We ran PBEsol+DMFT on WC-type MoN [#187] (+1.5% shear strain between [1-100] and [11-20]) and found that its electronic heat capacity coefficient is 3.014 mJ/(mol K²).
When a (001)-oriented slab of Co-Pt compound CoPt (about 7 Å thick) is calculated with PBEsol+DMFT, the electronic heat capacity coefficient is 45.46 mJ/(mol K²).
When La3AlO [Pm-3m] is calculated with PBEsol, the linear CTE α_avg (300 K) is 9.434 ppm/K, the heat-capacity-weighted average of the mode Grüneisen parameters at 300 K is 1.300, the constant-pressure heat capacity at 300 K is 119.95 J/(mol K) and the entropy at 298.15 K is 185.80 J/(mol K).
When tetragonal LaIrPdP₂ (lanthanum iridium palladium phosphide) [#129] is calculated with r²SCAN, the energy above the ground-state hull is 0.0 meV per atom, the E_coh is 5.58 eV atom⁻¹, the DOS at the Fermi level is 0.34 per eV per atom, the unrenormalized Sommerfeld coefficient γ_0 is 4.05 mJ/(mol K²), the mass density is 9.44 g/cc and the formation energy with SOC is -1.186 eV atom⁻¹.
When orthorhombic Cs₂RuO₄ (cesium ruthenium oxide) [#62] is calculated with r²SCAN, the lattice vibrational entropy at 50 K is 54.6 J/(mol K), the lattice vibrational entropy at 100 K is 117.6 J/(mol K), the lattice vibrational entropy at 200 K is 201.6 J/(mol K), the lattice vibrational entropy at 298 K is 257.6 J/(mol K), the lattice vibrational entropy at 600 K is 366.8 J/(mol K) and the lattice vibrational entropy at 1000 K is 452.9 J/(mol K).
We ran r²SCAN on Mn2Pd9Al [P4/mmm] and found that its energy above the ground-state hull is 17 meV per atom, its E_coh is 4.36 eV atom⁻¹, its DOS at the Fermi level is 0.78 per eV per atom, its unrenormalized Sommerfeld coefficient γ_0 is 22.0 mJ/(mol K²) and its mass density is 10.29 g/cc.
When triclinic CrV(PO₄)₂F₂ [#2] is calculated with r2SCAN+U, the lattice vibrational entropy at 50 K is 10 J/(mol K), the lattice vibrational entropy at 100 K is 43 J/(mol K), the lattice vibrational entropy at 200 K is 132 J/(mol K), the lattice vibrational entropy at 298 K is 213 J/(mol K), the lattice vibrational entropy at 600 K is 403 J/(mol K) and the lattice vibrational entropy at 1000 K is 566 J/(mol K).
When tetragonal La₂Zn₄GaGe₃ (lanthanum zinc gallium germanide) [#115] is calculated with r²SCAN, the energy above the ground-state hull is 15 meV per atom, the E_coh is 3.37 eV atom⁻¹, the DOS at the Fermi level is 0.18 per eV per atom, the unrenormalized Sommerfeld coefficient γ_0 is 4.2 mJ/(mol K²) and the mass density is 6.98 g/cc.